Task: estimate the VASP (PBEsol with hybrid band edges) result for 4H-SiC:Al,Ge ([Al] = 10^20.2 cm⁻³, [Ge] = 10^19.8 cm⁻³, growth temperature 2075 °C, anion share 0.9).
Answer: log₁₀(p/cm⁻³) 17.84, acceptor ionization energy EA 0.354 eV, log10 of the number of compensating elementary charges per cm³ 18.06 and thermodynamic supersaturation 0.00736 eV

Q: What does PBEsol give for BGaPSb (space group P3m1) ((0001) in-plane biaxial strain of +4.5%)?
A: The unit-cell parameter a is 3.905 Å, the cell parameter along the c axis is 6.210 Å, the D_calc is 4.724 g/cm^3, the mean nearest-neighbor separation is 2.191 Å, the minimum first-shell distance around B is 1.994 Å and the largest B–ligand distance in the first coordination shell is 1.994 Å.

Q: What does PET-OMat-S (machine-learned potential) give for BaLi (space group Pm-3m)?
A: The average volume per atom is 43 Å3/atom.

Q: What does r2SCAN give for B4UW (space group Pbam)?
A: The negative of the reaction energy with ice is 1.94 eV per molecule.

Q: What does MACE-MPA-0 (machine-learned potential) give for CuIr (space group P4/mmm)?
A: The average volume per atom is 13 Å3/atom.

Q: What does PBEsol give for ordered Mg0.5Zn0.5O (space group R-3m) ((11-20) in-plane biaxial strain of +0.75%)?
A: The lowest zone-center optical phonon frequency (negative if imaginary) is 155.4 cm-1 and the phonon thermal conductivity perpendicular to the c-axis at 300 K is 10.37 W/(m K).

Task: estimate the r2SCAN+SOC result for BaRh2 (space group Fd-3m).
Answer: ΔHf -0.2 eV per atom

Q: What does PBE+D3(BJ) give for an atomically thin sheet of CuInP2Se6 (space group P-31c) (2L)?
A: The cleaving energy is 0.3 J m⁻².